Computed values

CaGa2As2 in R-3m, substitutional N on the As site | r2SCAN with HSE06 band edges (remark: further charges may be stable) | (2-/0) thermodynamic transition level above the valence band edge: 0.21 eV | (2-/0) thermodynamic transition level below the conduction band edge: 0.18 eV
Sr3Ir4In4 in I-43m | DFT-r2SCAN | average Sr Bader charge: 1.38 e | average Ir Bader charge: -1.09 e | average In Bader charge: 0.06 e
Sc2Ir4AlSi3 in P-4m2 | DFT-r2SCAN | interband contribution to ε2 at 0.5 eV: 56 | interband contribution to ε2 at 0.75 eV: 41 | interband contribution to ε2 at 1 eV: 32 | interband contribution to ε2 at 1.25 eV: 22 | interband contribution to ε2 at 1.5 eV: 19 | interband contribution to ε2 at 2 eV: 16
Li5AlS4 in P21/m, hole transport | r2SCAN+SOC | maximum PF/τ at 300 K: 7.3 ×10¹⁰ W/(m K² s) | maximum PF/τ at 600 K: 18 ×10¹⁰ W/(m K² s) | maximum PF/τ at 900 K: 29 ×10¹⁰ W/(m K² s)
PdSiTe2 in I-42d | HSE06+D3 | total magnetic moment per atom: 0.00 μ_B/atom
TbAuCu4 in F-43m | MACE-MPA-0 (machine-learned potential) | volume: 15.3 Å^3/atom
Cu3MgCr4O12 in Im-3 | r2SCAN+U | oxygen electric field gradient (Vzz): -7.65 ×10²¹ V/m² | ηQ(O): 0.76 | size of the O NMR quadrupolar coupling CQ: 4.74 MHz | O NQR frequency ν_NQR (highest line): 1.30 MHz
BaCa2Cu2Ge2 in R-3m | DFT-r2SCAN | L*: 74 | a* value: 0.00 | yellowness (b*): -3 | C*ab: 3
Ca2LaIr in Pnma | SCAN+rVV10 | computed energy gap: 0.00 eV
Cs4H4TeS3 in Cm | DFT-PBEsol | volume: 27.5 Å^3/atom
Li2TlBiBr6 in R-3 | r2SCAN+rVV10 | E_hull: 33 meV atom⁻¹ | cohesion energy: 2.90 eV per atom | crystallographic density Dx: 4.63 g cm⁻³ | formation energy with SOC: -1.137 eV per atom
NiC2N2SeS in Cm, uniaxial strain ε = +1.5% along [010] | HISS | total magnetic moment per atom: 0.29 μ_B/atom
Lu3U2O10 in C2/m | r2SCAN+U | VB effective density of states at 300 K: 1e+21 cm⁻³ | valence-band separation Ev1 − Ev2 within the VBM spin channel: 1.03 eV | separation of the valence-band edges of the two spin channels: 1.02 eV
Ag4CdSi2S7 in Cc, Cd-on-Ag antisite, Wyckoff site 4a, (x, y, z) = (0.07, 0.29, 0.36), atomic chemical potentials minimizing the defect formation energy | r2SCAN with HSE06 band edges | formation energy (EF = Eg/2): 0.58 eV
NaTl2InI6 in R3 | r2SCAN+rVV10 | computed spin-orbit-corrected direct band-gap energy: 1.62 eV
RuI2Br in Amm2 | r2SCAN+rVV10 | solar absorptance of an opaque sample: 70 % | T_lum (film thickness 10 nm): 48 % | width of the photon-energy range with hyperbolic dispersion: 0.00 eV | ⟨ε2^inter⟩ (800–2500 nm): 2.3